Simulation summary

Formula  Space group  Theory  Result
ZrV2WC2  Pmma  MACE-MPA-0 (machine-learned potential)  unit cell volume 150.1 Å³; number of atoms in the cell 12
half-Heusler TiCoSb  -  r2SCAN meta-GGA  unit cell volume (Z = 4) 200.4 Å³; volume per atom 16.70 Å³
YMnInBr6  P-31c  r²SCAN+U+rVV10  volume of the unit cell 602.3 Å³; number of atoms in the cell 18; volume per atom 33.46 Å³
YSb3Se6  P21/m  r2SCAN meta-GGA  unit cell volume 576.6 Å³; number of formula units Z 2
ZrTiN2  P2/m  DFT (PBEsol)  unit-cell volume 42.77 Å³; number of formula units Z 1; volume per atom 10.69 Å³
U3Rh4P4  Immm  r2SCAN meta-GGA  cell volume V (Z = 2) 358.6 Å³
MgScCH  P4/mmm  DFT (PBE)  unit cell volume 46.80 Å³; number of formula units Z 1
V3Ru  Cmcm  r2SCAN meta-GGA  cell volume V 210.5 Å³; number of formula units Z 4
Al2PAs  R3m  PET-OMAD-S (machine-learned potential)  volume of the conventional unit cell (hexagonal axes) 259.6 Å³; number of atoms in the cell 12
Zn4SSe3  Pmn21  r2SCAN meta-GGA  unit cell volume 350.5 Å³; number of formula units Z 2; volume per atom 21.90 Å³
ScPO3  R3m  DFT (PBEsol)  volume of the unit cell (hexagonal axes, 15 atoms) 211.0 Å³
HfSiC2  Pm  PET-OMat-S (machine-learned potential)  volume of the conventional unit cell 250.3 Å³; number of formula units Z 5
PbHgTc2O8  R-3m  r2SCAN meta-GGA  conventional cell volume (hexagonal axes) 702.0 Å³; number of atoms in the cell 36
La2EuRhPt2Pb3  Amm2  r2SCAN meta-GGA  cell volume (18 atoms) 440.1 Å³; volume per atom 24.45 Å³
Na2LiGaF6  Fm-3m  HSE06 hybrid DFT  unit cell volume (40 atoms) 458.9 Å³
LaYBr6  P-6  DFT (PBEsol)  unit cell volume (8 atoms) 231.6 Å³
Hf2CrN3  Immm  PET-OMat-S (machine-learned potential)  unit-cell volume (Z = 2) 130.7 Å³; volume per atom 10.89 Å³
AgRhP2O7  P21/c  r²SCAN+D4  conventional cell volume 511.7 Å³; number of atoms in the cell 44; volume per atom 11.63 Å³
Pb2ErNbO6  Fm-3m  r2SCAN meta-GGA  cell volume 580.2 Å³; number of atoms in the cell 40
CuFe2PtO4  R-3m  r²SCAN+U  unit cell volume (hexagonal axes) 276.2 Å³; number of atoms in the cell 24
Ta2CrIr  P4/mmm  HSEsol  cell volume 59.64 Å³; number of formula units Z 1
Ta2NbGa2  P4/mbm  MS-PBEl  volume of the conventional unit cell 164.3 Å³; number of atoms in the cell 10; volume per atom 16.43 Å³
NaLaO2  I41/amd  HSE06 hybrid DFT  unit-cell volume 262.4 Å³; number of formula units Z 4; volume per atom 16.40 Å³
Li2S  Pnma  DFT (PBEsol)  unit-cell volume (Z = 4) 168.4 Å³
Nb2V2GaC3  P63/mmc  DFT (PBE)  unit cell volume (16 atoms) 188.6 Å³
Ge4S3Se  Pmm2  rev-vdW-DF2  unit cell volume 167.4 Å³; number of formula units Z 1
TiWN2  P4/mmm  DFT (PBEsol)  volume of the conventional unit cell 38.51 Å³; number of formula units Z 1
Ta3MoC4  Pm-3m  MS-B86bl  unit cell volume (Z = 1) 87.23 Å³; volume per atom 10.90 Å³
VSb3S6  C2/m  r²SCAN+rVV10  unit cell volume 916.4 Å³; number of atoms in the cell 40
YAlP2  P3m1  PET-OMat-S (machine-learned potential)  unit cell volume (Z = 1) 103.3 Å³
Cs3As2Br9  P-3m1  r²SCANh  cell volume (Z = 1) 495.9 Å³; volume per atom 35.42 Å³
PbSn4SeTe4  I4/mmm  MACE-MPA-0 (machine-learned potential)  unit cell volume (20 atoms) 644.0 Å³